[DFT-r2SCAN] NaEuHfNbO6 (F-43m): E_hull = 29 meV atom⁻¹, cohesive energy of the solid = 6.46 eV/atom, density ρ = 6.85 g/cm^3, ΔE_f with SOC = -3.153 eV/atom